{"formula": "trigonal ThPo2", "sg": "P-3m1", "case": "temperature: 300", "xc": "Boltzmann equation in r²SCAN+rVV10", "remark": "relaxed again to a volume 8% larger than its try's", "mean lattice thermal conductivity in r2SCAN with dispersion forces at 300 K [W/(m K)]": 3.16, "lattice thermal conductivity in its worst direction at 300 K by the Boltzmann equation in r2SCAN [W/(m K)]": 1.06, "ratio of the best direction's lattice thermal conductivity to the worst's at 300 K by the Boltzmann equation in r2SCAN": 3.98, "mean width of the phonons, as a share of their frequency, at 300 K by the Boltzmann equation in r2SCAN [%]": 1.04, "share of the lattice thermal conductivity that is tunnelling between modes at 300 K by the Boltzmann equation in r2SCAN [%]": 0.71}
{"formula": "WO2", "sg": "P63/mmc", "case": "temperature: 300", "xc": "Boltzmann equation in r²SCAN+rVV10", "mean lattice thermal conductivity in r2SCAN with dispersion forces at 300 K [W/(m K)]": 172.9, "lattice thermal conductivity in its worst direction at 300 K by the Boltzmann equation in r2SCAN [W/(m K)]": 2.68, "ratio of the best direction's lattice thermal conductivity to the worst's at 300 K by the Boltzmann equation in r2SCAN": 96.28, "mean width of the phonons, as a share of their frequency, at 300 K by the Boltzmann equation in r2SCAN [%]": 0.30, "share of the lattice thermal conductivity that is tunnelling between modes at 300 K by the Boltzmann equation in r2SCAN [%]": 0.00}